crystal & symmetry & method & remark & result \\
\hline
Ag2Mg5Cd3I18 & P321 & r²SCAN+rVV10 & - & unit-cell volume (28 atoms) 969.4 Å³ \\
CaPtO3 & Cmcm & vdW-DF-cx & - & unit-cell volume (Z = 4) 227.2 Å³ \\
Ga7P2As3Sb2 & R3m & PET-MAD-S 1.6+D3(BJ) (machine-learned potential) & - & unit-cell volume (hexagonal axes) 980.3 Å³; number of atoms in the cell 42; volume per atom 23.34 Å³ \\
trigonal Hf$_3$SnSe$_7$Te & P3m1 & rev-vdW-DF2 & - & unit-cell volume 312.0 Å³; number of formula units Z 1; volume per atom 26.00 Å³ \\
MoPt2-type WPt$_2$ & - & DFT-HSE06 & - & unit-cell volume (Z = 2) 90.09 Å³ \\
rhombohedral Pb$_2$GeCl$_6$ & R$\bar{3}$m & rVV10 & - & unit-cell volume (hexagonal axes, Z = 3) 788.8 Å³; volume per atom 29.22 Å³ \\
monoclinic TlWBr$_3$Cl$_3$ & Cm & r²SCAN+U+rVV10 & - & unit-cell volume 497.9 Å³; number of atoms in the cell 16; volume per atom 31.12 Å³ \\
orthorhombic Y$_2$S$_2$Se & Immm & WC & - & unit-cell volume 267.7 Å³; number of formula units Z 2 \\
Ni2In3 & P-3m1 & DFT-PBEsol & - & unit-cell volume 86.60 Å³; number of formula units Z 1; volume per atom 17.32 Å³ \\
tetragonal Pb$_5$SSe$_2$Te$_2$ & I4mm & r²SCAN+SOC & - & unit-cell volume 632.4 Å³; number of formula units Z 2 \\
cotunnite-type barium difluoride & - & DFT-PBEsol & - & unit-cell volume 209.4 Å³; number of formula units Z 4; volume per atom 17.45 Å³ \\
rhombohedral lanthanum iron oxide & - & vdW-DF-cx & doubtful & unit-cell volume (hexagonal axes, 30 atoms) 338.2 Å³ \\